Simulation summary

compound; space group; method; bare intraband plasma frequency ħω_p [eV]; lowest bare plasma energy over all polarisations [eV]; lowest plasmon excitation energy [eV]; Q_LSP (−ε′/ε″) at 633 nm; solar energy absorption of an opaque layer [%]; T_vis of a 10 nm film [%]
hexagonal TiAl5; P6322, #182; r²SCAN; 4.10; 3.84; 16.34; 0.16; 34; 16